Calculated properties

compound, space group, theory, net magnetic moment μ [Bohr magnetons per atom]
La3Nb2Ge2, Pbcm, r2SCAN meta-GGA, 0.0
Ag2BeSiSe4, "I-4, tetragonal", HSE06 hybrid DFT, 0.0